First-principles data

Compound  Space group  Theory  Result
KNaCdO2  C2/m  r2SCAN shifted to the HSE06 gap  refractive index (589 nm, 3° from c) 1.83; n (λ = 589 nm, E nearly ⊥ bc) 2.04; index of refraction along b at a wavelength of 589 nm 2.12
TlYCu2F8  I422  r2SCAN shifted to the HSE06 gap  ordinary refractive index at 589 nm 1.63; refractive index along the c axis at 589 nm 1.65